CaCu5-type LaNi5 (space group P6/mmm) by r2SCAN+SOC → orbital moments (spins along c, La) -0.004 μB